First-principles data

Pt3KCsSe4 [#42] / r²SCAN+rVV10 / mass density 7.29 g cm⁻³ / decomposition energy (negative if stable) 33 meV per atom / atomisation energy per atom 4.20 eV/atom
CsRh2P2 [I4/mmm] / r²SCAN+rVV10 / mass density 6.09 g cm⁻³ / decomposition energy (negative if stable) -110 meV per atom / atomisation energy per atom 4.77 eV/atom / density of states at the Fermi level 0.26 per eV per atom
wurtzite-stannite copper cadmium germanium sulfide / DFT-PBE / mass density 4.48 g cm⁻³ / decomposition energy (negative if stable) 1 meV per atom / atomisation energy per atom 3.39 eV/atom [experiment: density 4.6 g/cm³ (orthorhombic, from X-ray cell)]
Ni3Mo2Si [#194] / DFT-r2SCAN / mass density 9.11 g cm⁻³ / atomisation energy per atom 5.33 eV/atom / density of states at the Fermi level 0.71 per eV per atom
GaInN2 [#122] / DFT-r2SCAN / mass density 6.62 g cm⁻³ / decomposition energy (negative if stable) 33 meV per atom / atomisation energy per atom 4.05 eV/atom
Ba2CaNbO6H [#8] / DFT-r2SCAN / mass density 5.34 g cm⁻³ / decomposition energy (negative if stable) 36 meV per atom / atomisation energy per atom 5.82 eV/atom
silver tantalate [#148] / DFT-r2SCAN / mass density 8.23 g cm⁻³ / decomposition energy (negative if stable) 23 meV per atom / atomisation energy per atom 6.08 eV/atom [experiment: AgTaO3 (perovskite type): density 9.244 g/cm³ (X-ray cell volume)]
MgTi2C [P63/mmc] / DFT-r2SCAN / mass density 3.54 g cm⁻³ / decomposition energy (negative if stable) 26 meV per atom / atomisation energy per atom 5.21 eV/atom / density of states at the Fermi level 0.63 per eV per atom
Sr3Li4Ge2N6 [#12] / DFT-r2SCAN / mass density 4.46 g cm⁻³ / atomisation energy per atom 3.94 eV/atom
SrMn2P2 [P-3m1] / r²SCAN+rVV10 / mass density 4.13 g cm⁻³ / atomisation energy per atom 4.17 eV/atom
rubidium cyanamide [#12] / DFT-r2SCAN / mass density 3.39 g cm⁻³ / decomposition energy (negative if stable) -286 meV per atom / atomisation energy per atom 4.30 eV/atom
ZnPd5Mg2B2 [#127] / DFT-r2SCAN / mass density 8.27 g cm⁻³ / decomposition energy (negative if stable) 78 meV per atom / atomisation energy per atom 4.24 eV/atom / density of states at the Fermi level 0.42 per eV per atom
TaHg2OF4 [#2] / r²SCAN+rVV10 / mass density 8.20 g cm⁻³ / decomposition energy (negative if stable) 14 meV per atom / atomisation energy per atom 4.52 eV/atom
V2TiMgN4 [#164] / DFT-r2SCAN / mass density 5.31 g cm⁻³ / atomisation energy per atom 5.75 eV/atom / density of states at the Fermi level 0.18 per eV per atom
Hf2GeH4 [#140] / DFT-PBE / mass density 10.89 g cm⁻³ / decomposition energy (negative if stable) 142 meV per atom / atomisation energy per atom 3.92 eV/atom / density of states at the Fermi level 0.30 per eV per atom
Hf6W2C7 [P-3m1] / DFT-r2SCAN / mass density 13.55 g cm⁻³ / decomposition energy (negative if stable) 49 meV per atom / atomisation energy per atom 8.00 eV/atom / density of states at the Fermi level 0.19 per eV per atom
VMn2O6 [#136] / r²SCAN+U / mass density 4.99 g cm⁻³ / decomposition energy (negative if stable) 16 meV per atom
NbPtSi [Pnma] / DFT-r2SCAN / mass density 11.52 g cm⁻³ / decomposition energy (negative if stable) -108 meV per atom / atomisation energy per atom 6.46 eV/atom / density of states at the Fermi level 0.49 per eV per atom
Fe3Cr2O7F7 [Cm] / DFT-PBE / mass density 2.10 g cm⁻³ / decomposition energy (negative if stable) 26 meV per atom / atomisation energy per atom 4.65 eV/atom
AlZnNa3O4 [#23] / DFT-r2SCAN / mass density 2.90 g cm⁻³ / atomisation energy per atom 4.21 eV/atom
Ba2SrMoO6 [I4/m], no spin / DFT-PBE / mass density 5.74 g cm⁻³ / atomisation energy per atom 5.67 eV/atom
Zr2IBr3 [#6] / r²SCAN+rVV10 / mass density 5.73 g cm⁻³ / decomposition energy (negative if stable) 20 meV per atom / atomisation energy per atom 4.35 eV/atom
PbPd2Dy [#225] / DFT-r2SCAN / mass density 12.14 g cm⁻³ / decomposition energy (negative if stable) 19 meV per atom / density of states at the Fermi level 0.47 per eV per atom
GeSb3AsTe4 [Cm] / r²SCAN+D4 / mass density 6.26 g cm⁻³
BiPdLa [#186] / r²SCAN+rVV10 / mass density 9.68 g cm⁻³ / decomposition energy (negative if stable) 43 meV per atom / atomisation energy per atom 4.79 eV/atom / density of states at the Fermi level 0.07 per eV per atom
HgTa5 [#123], no spin / r²SCAN+rVV10 / mass density 16.86 g cm⁻³ / atomisation energy per atom 6.98 eV/atom / density of states at the Fermi level 0.97 per eV per atom
MnF2 [Fd-3m] / r²SCAN+U / mass density 1.60 g cm⁻³ / decomposition energy (negative if stable) 234 meV per atom [experiment: MnF2 (tetragonal, P42/mnm): density 3980 kg/m³ (298 K)]
OsHfSi [#38] / DFT-r2SCAN / mass density 14.10 g cm⁻³ / decomposition energy (negative if stable) 12 meV per atom / atomisation energy per atom 7.28 eV/atom / density of states at the Fermi level 0.31 per eV per atom
AlMn2ThGe [#107] / DFT-PBE / mass density 7.96 g cm⁻³ / decomposition energy (negative if stable) 144 meV per atom / atomisation energy per atom 4.55 eV/atom / density of states at the Fermi level 0.73 per eV per atom
TiNa2TeO6 [#146] / DFT-r2SCAN / mass density 4.26 g cm⁻³ / decomposition energy (negative if stable) -41 meV per atom / atomisation energy per atom 4.74 eV/atom
Ni2Tb5Sb [#140] / DFT-r2SCAN / mass density 8.83 g cm⁻³ / decomposition energy (negative if stable) 13 meV per atom / density of states at the Fermi level 0.77 per eV per atom
Al3PSe3 [#31] / DFT-r2SCAN / mass density 3.49 g cm⁻³ / atomisation energy per atom 4.00 eV/atom